DFT results

r²SCAN+rVV10 run on ZnTi2GeS6 (Pm) finished: conventional cell volume = 1604 Å³, number of formula units Z = 8
SevenNet-0 (machine-learned potential) run on DyAgSb2 (P4/nmm) finished: cell volume (Z = 2) = 197.0 Å³, volume per atom = 24.62 Å³